DFT results

triclinic ScSi2O6 [P-1]
functional: r2SCAN
net spin moment: 0.00 μ_B/atom

CaLa2YIr [P4/mmm]
functional: r2SCAN
reflectance at 450 nm: 48 %
reflectance at 550 nm: 54 %
reflectance at 633 nm: 53 %
reflectance at 650 nm: 53 %

hexagonal La2O3, H_i-Ge_La pair
functional: HSE06
net magnetic moment of the defect with charge +2: 0 μB

monoclinic LaTaO4 [P21/c]
functional: r2SCAN
lanthanum 5d occupation number per atom: 1.0
barycentre of the filled part of the La 5d band referenced to the valence band edge Ev: -2.57 eV
lanthanum 4f occupation number per atom: 0.2
barycentre of the filled part of the La 4f band referenced to the valence band edge Ev: -1.34 eV
tantalum 5d occupation number per atom: 2.3
barycentre of the filled part of the Ta 5d band referenced to the valence band edge Ev: -3.41 eV

trigonal Ti3SeCl7 [P3]
functional: r2SCAN+U+rVV10
electric field gradient (EFG) Vzz at titanium nuclei: 6.40 ×10²¹ V/m²
ηQ(Ti): 0.26
abs(CQ) for Ti: 38.2 MHz
max. NQR freq. (Ti): 8.14 MHz
electric field gradient (EFG) Vzz at selenium nuclei: -2.64 ×10²¹ V/m²
ηQ(Se): 0.00

ScVTe2O8 [P21/c], Mo on V's site
functional: r2SCAN+rVV10 with HSE06 band edges
ZPL energy for hole capture by the 0 charge state: 3.10 eV
Franck–Condon shift for hole capture at charge 0: 0.94 eV
average vibrational quantum for hole capture by a center of charge 0: 76 meV
HR factor S, lower limit (h⁺ capture, charge state 0): 12.3
ΔEb (classical, nonradiative hole capture, q = 0): 1.24 eV
luminescence band maximum for radiative capture of a hole by the defect with charge 0: 2.16 eV

rhombohedral Au4In2Sn [R-3m]
functional: r2SCAN
plasma frequency: 6.31 eV
√⟨v_F²⟩: 10.4 ×10⁵ m/s
ρ·λ: 13.5 ×10⁻¹⁶ Ω m²
minimum plasma frequency: 6.15 eV
largest principal value of ωp: 6.38 eV
resistivity scaling figure of merit ρλ for the best axis: 13.3 ×10⁻¹⁶ Ω m²

triclinic Ge11Si18P3 [P1]
functional: r2SCAN
remark: metallic, and in good metals electrons carry most of the heat
Pugh's ratio B/G: 2.19
longitudinal sound velocity: 6.18 km s⁻¹
sound velocity vT (shear mode): 3.29 km s⁻¹
Debye-averaged speed of sound: 3.68 km s⁻¹
Debye temperature: 397 K
amorphous limit of the lattice thermal conductivity: 0.94 W/m·K

tetragonal Y3Al2 [P42/mnm]
functional: r2SCAN
average linear coefficient of thermal expansion (CTE) at 100 K: 7.7 10⁻⁶/K
average linear coefficient of thermal expansion (CTE) at 200 K: 10.6 10⁻⁶/K
average linear coefficient of thermal expansion (CTE) at 300 K: 11.3 10⁻⁶/K
average linear coefficient of thermal expansion (CTE) at 400 K: 11.7 10⁻⁶/K
average linear coefficient of thermal expansion (CTE) at 500 K: 11.8 10⁻⁶/K
average linear coefficient of thermal expansion (CTE) at 700 K: 12.0 10⁻⁶/K

monoclinic TiTe3 [P21/m]
functional: HSE06 with spin-orbit coupling
computed bandgap energy: 0.00 eV

monoclinic La6SiSe2S3 [C2/m]
functional: r2SCAN+rVV10
C44: 79.3 GPa
C55: 33.6 GPa
C66: 29.0 GPa
C15: 23.5 GPa
C25: -12.0 GPa
C35: -10.5 GPa

Ag4TiTe4 [I-42m], -3% biaxial strain in the (110) plane
functional: r2SCAN+rVV10
computed bandgap energy: 1.02 eV

C12H11ClN4O2Pd [C2/m]
functional: r2SCAN+rVV10
nitrogen 2p occupation number per atom: 3.1
barycentre of the filled part of the N 2p band referenced to the valence band edge Ev: -6.24 eV
hydrogen 1s occupation number per atom: 0.6
barycentre of the filled part of the H 1s band referenced to the valence band edge Ev: -6.76 eV
chlorine 3p occupation number per atom: 5.8
barycentre of the filled part of the Cl 3p band referenced to the valence band edge Ev: -1.03 eV

orthorhombic Li(N2H4)2(BH4) [Pca21]
functional: r2SCAN+rVV10
convex hull distance ΔE_hull: 223 meV per atom
cohesive energy of the solid: 3.30 eV per atom
calculated density: 1.03 g cm⁻³

monoclinic Ba4NiPd [C2/c]
functional: r2SCAN+rVV10
volume per atom: 42.5 A^3/atom

Y2Ru3Si5 [P4/mnc]
functional: r2SCAN
density of states at the Fermi level: 0.24 per eV per atom

cubic CdO [Fm-3m], fixed CaO cell
functional: r2SCAN
incompressibility: 115 GPa
experiment: unstrained CdO (Fm-3m): bulk modulus = 140 GPa

rhombohedral Bi [R-3m], (01-15) surface
functional: r2SCAN
γ_surf: 0.30 J/m^2
experiment: Bi (phase not stated): mean surface energy = 0.55 J/m² (523 K, approximate value)

rhombohedral Ba3Ru2O9 [R-3c]
functional: r2SCAN
plasma frequency: 0.91 eV
√⟨v_F²⟩: 0.99 ×10⁵ m/s
ρ·λ: 63.3 ×10⁻¹⁶ Ω m²
minimum plasma frequency: 0.51 eV
largest principal value of ωp: 1.41 eV
resistivity scaling figure of merit ρλ for the best axis: 29.4 ×10⁻¹⁶ Ω m²

monoclinic Ca2PtSi2 [C2/m]
functional: r2SCAN
C46: 14.7 GPa

cubic Cs2KUBr6 [Fm-3m]
functional: r2SCAN+U
cesium 5p occupation number per atom: 6.0
barycentre of the filled part of the Cs 5p band referenced to the valence band edge Ev: -9.50 eV
potassium 3p occupation number per atom: 6.0
barycentre of the filled part of the K 3p band referenced to the valence band edge Ev: -14.01 eV
uranium 6d occupation number per atom: 1.8
uranium 5f occupation number per atom: 3.2

triclinic C16H22CdN4O8 [P-1]
functional: r2SCAN+rVV10 shifted to the HSE06 gap
computed absorption onset energy minus bandgap: 0.14 eV
absorption threshold for vertical transitions at α = 10 μm⁻¹: 3.42 eV
α at 589 nm (direct transitions only): 0.00 per μm
ideal PCE at 0.5 μm absorber thickness (direct transitions only): 2.1 %

orthorhombic Ta3W3Cr2 [Immm]
functional: MACE-MPA-0 (machine-learned potential)
lowest zone-centre optic mode frequency (negative when imaginary): 90.12 cm-1

hexagonal Y6ZnSb2 [P-62m]
functional: r2SCAN+rVV10
plasma frequency: 1.80 eV
√⟨v_F²⟩: 3.09 ×10⁵ m/s
ρ·λ: 50.5 ×10⁻¹⁶ Ω m²
minimum plasma frequency: 1.22 eV
largest principal value of ωp: 2.59 eV
resistivity scaling figure of merit ρλ for the best axis: 24.8 ×10⁻¹⁶ Ω m²

cubic MgCoIrAl [F-43m]
functional: r2SCAN
remark: metallic, and in good metals electrons carry most of the heat
Pugh's ratio B/G: 1.57
longitudinal sound velocity: 5.43 km s⁻¹
sound velocity vT (shear mode): 3.19 km s⁻¹
Debye-averaged speed of sound: 3.53 km s⁻¹
Debye temperature: 442 K
amorphous limit of the lattice thermal conductivity: 1.2 W/m·K

rhombohedral LuWN3 [R3c]
functional: LDA
remark: doubtful
harmonic average of the effective mass of holes over crystal directions: 0.939 m₀

tetragonal Ca2Sc2Bi2S [I4/mmm]
functional: r2SCAN+rVV10
real part of the dielectric function at 633 nm: 9.3
imaginary part of the relative permittivity at 633 nm: 8.8

R-3m KNdS2(0001) on R-3m BaSiF6(11-20)
functional: r2SCAN+rVV10 with HSE06 band edges
remark: 4f levels left out
VBO (KNdS2 − BaSiF6): 7.70 eV
CBO (KNdS2 − BaSiF6): 0.46 eV

CsLi2(OH)3 [P21/m], holes
functional: r2SCAN+SOC
remark: The holes are so heavy that they may hop rather than move in bands, which the calculation assumes
Seebeck coefficient α for a doping density of 1e+18/cm³ at 600 K: 857 μV/K
Seebeck coefficient α for a doping density of 1e+19/cm³ at 600 K: 659 μV/K
Seebeck coefficient α for a doping density of 1e+20/cm³ at 600 K: 461 μV/K
Seebeck coefficient α for a doping density of 1e+21/cm³ at 600 K: 264 μV/K

rhombohedral KLiGa2H8 [R-3]
functional: r2SCAN
convex hull distance ΔE_hull: 11 meV per atom
cohesive energy of the solid: 2.43 eV per atom
calculated density: 2.08 g cm⁻³

hexagonal Nb3V2N5 [P-6m2], neutral Vac_Nb center (site 1 of 2), 40-atom supercell, referenced to the pure elements
functional: HSE06
remark: doubtful: it includes the strain energy of another functional's geometry
ΔEf: 4.66 eV

I4/mmm Mn2Au(110) on P-1 Fe3Al2Si3(001)
functional: r2SCAN+rVV10
minimum distance across the interface d_min: 2.47 Å
interfacial dipole: 0.29 eV